Computed values

Within r²SCAN, orthorhombic Ta₅Pt [Cmmm] is found to have a unit cell volume of 208.5 Å³ and a number of formula units Z of 2.
tetragonal bismuth oxyiodide [P4/nmm] was studied in SevenNet-l3i5+D3(BJ) (machine-learned potential), where its unit cell volume equals 144.7 Å³ and its number of atoms in the cell equals 6.
tetragonal La₂CoZrO₆ [P4/mmm] was studied in MACE-MPA-0 (machine-learned potential), where its conventional cell volume (Z = 1) equals 134.6 Å³.
CaAg2Al2 [P4/nmm] was studied in HSE, where its unit cell volume equals 209.8 Å³ and its number of formula units Z equals 2.
tetragonal Ir₈Li₃MgGe₄ [I4/mmm] was studied in PET-OMAD-S (machine-learned potential), where its volume of the unit cell (Z = 2) equals 422.3 Å³ and its volume per atom equals 13.20 Å³.
Within r²SCAN, orthorhombic Sr₃In₂Sn₃ [Cmcm] is found to have a unit-cell volume of 1017 Å³ and a number of formula units Z of 4.
Within GGA-PBEsol, monoclinic CuHg₂GaTe₂S₂ [C2] is found to have a conventional cell volume of 412.3 Å³, a number of atoms in the cell of 16 and a volume per atom of 25.77 Å³.
Within r²SCAN, TaN [P63/mmc] is found to have a unit-cell volume of 42.60 Å³ and a number of atoms in the cell of 4.
monoclinic C₁₀H₄As₂S₂ [P2₁/c] was studied in rVV10, where its unit-cell volume equals 533.2 Å³ and its number of atoms in the cell equals 36.
Within r²SCAN, orthorhombic La₃P₂Te [Immm] is found to have a unit-cell volume (12 atoms) of 359.1 Å³.
Within LAK, Ti3Cu [Pm-3n] is found to have a volume of the unit cell (Z = 2) of 128.5 Å³.
orthorhombic PbZn₄S₃Se₂ [Imm2] was studied in PET-MAD-S 1.6 (machine-learned potential), where its volume of the conventional unit cell equals 468.1 Å³ and its number of formula units Z equals 2.
Within DFT-LDA, orthorhombic RuB₄ (ruthenium tetraboride) [Pnnm] is found to have a volume of the conventional unit cell (10 atoms) of 79.06 Å³.
Cu2InGaO4 [P-3m1] was studied in MACE-MPA-0+D3(BJ) (machine-learned potential), where its unit cell volume equals 101.1 Å³, its number of atoms in the cell equals 8 and its volume per atom equals 12.64 Å³.
rhombohedral As₄Te₃ [R-3m] was studied in r2SCAN+rVV10, where its unit cell volume (hexagonal axes, 21 atoms) equals 557.1 Å³.
Within rigid-ion Morse (force field), ilmenite-type zinc metastannate [R-3] is found to have a unit-cell volume (hexagonal axes, 30 atoms) of 336.6 Å³ and a volume per atom of 11.22 Å³.
Within r²SCAN, hexagonal Zr₅In₃Al [P6₃/mcm] is found to have a unit-cell volume (18 atoms) of 392.2 Å³ and a volume per atom of 21.79 Å³.
tetragonal CoMnSe₂ [I-42d] was studied in GGA-PBEsol, where its conventional cell volume equals 325.1 Å³ and its number of formula units Z equals 4.
trigonal TiMoAlC [P-3m1] was studied in r²SCAN, where its unit-cell volume (Z = 2) equals 107.9 Å³ and its volume per atom equals 13.48 Å³.
Within rigid-ion Morse (force field), orthorhombic Sn₂GeSiO₈ [Cmmm] is found to have a unit-cell volume (24 atoms) of 248.5 Å³ and a volume per atom of 10.36 Å³.
monoclinic LaAlSeS [Pm] was studied in HISS, where its unit cell volume (8 atoms) equals 185.7 Å³.
Within r²SCAN, tetragonal Ce₂PS [I4₁/amd] is found to have a cell volume (Z = 4) of 407.0 Å³.
Within HSE, monoclinic Ir₈Si₃Ge [Pm] is found to have a volume of the unit cell of 161.8 Å³ and a number of formula units Z of 1.
Within GGA-PBE, CuAu-ordered GaAlAs₂ is found to have a unit cell volume of 94.65 Å³ and a number of atoms in the cell of 4.
monoclinic ScInN₂ [C2/m] was studied in DFT-LDA, where its volume of the conventional unit cell (24 atoms) equals 278.4 Å³.
Within GGA-PBEsol, rhombohedral La₂LiAg₃ [R-3m] is found to have a unit cell volume (hexagonal axes, Z = 3) of 394.4 Å³.
Within HSE, rhombohedral NaAg₃ZrSe₃S [R3m] is found to have a unit cell volume (hexagonal axes, 27 atoms) of 748.7 Å³.
monoclinic In₃Al₃GaP₂As₅ [Cm] was studied in r²SCAN, where its unit cell volume (28 atoms) equals 681.9 Å³.
Within PBEsol+D3, tetragonal CaMg₂Ag₄ [I4/mmm] is found to have a unit-cell volume (14 atoms) of 271.4 Å³.
trigonal VMnRu [P3m1] was studied in r²SCAN, where its unit cell volume (Z = 2) equals 80.64 Å³.
Within r2SCAN+SOC, orthorhombic ScIn₃AlN₅ [Imm2] is found to have a unit cell volume of 284.0 Å³ and a number of formula units Z of 2.
NaBiTe2 [R-3m] was studied in HSE12, where its unit cell volume (hexagonal axes, 12 atoms) equals 392.6 Å³ and its volume per atom equals 32.71 Å³.